[r2SCAN meta-GGA] tetragonal YbRh2Ge2 (I4/mmm, No. 139): conventional cell volume = 175.0 Å³, number of atoms in the cell = 10
[r²SCAN+rVV10] La5Ge3N (Pnma): conventional cell volume = 944.6 Å³, number of formula units Z = 4
[PET-OMat-S (machine-learned potential)] monoclinic Ti3Co2PdSi3 (Cm, No. 8): conventional cell volume = 268.4 Å³, number of formula units Z = 2
[OFR2] Rh10SnPb (C2/m): conventional cell volume (24 atoms) = 352.5 Å³